Computed values

Crystal; Symmetry; Case; Method; Longest Pt–neighbour distance in the first coordination sphere [Å]; out-of-plane strain normal to (100) [%]
orthorhombic CoPt3Ni4; Imm2; (100) plane strained biaxially by +2%; DFT (PBEsol); 2.739; -2.591